Compound; Space group; Theory; Average Bader volume of Ca [Å³]; Average Bader volume of Mn [Å³]; Average Bader volume of Ni [Å³]; Average Bader volume of Ge [Å³]
CaMnNiGe2; I-4m2; r2SCAN meta-GGA; 13.3; 13.5; 15.6; 21.9